Simulation summary

When TiGeO4 (space group F-43m, no. 216) is calculated with evGW0@r2SCAN, the calculated E_gap is 7.39 eV.
When TaZr3Si4C8 (space group P1, no. 1) is calculated with optB88-vdW, the calculated E_gap is 0.00 eV.
We ran r²SCAN on Cd2MgO3 (space group P-3m1, no. 164) and found that its calculated E_gap is 1.25 eV.
When HfRb2TeO6 (space group Fm-3m, no. 225) is calculated with HSE06, the calculated E_gap is 4.07 eV.